DFT results

According to r2SCAN, orthorhombic CrSc3C3 (#63) has a saturation magnetic polarisation Js of 0.069 T and a spin polarization ratio at the Fermi level of 14 %.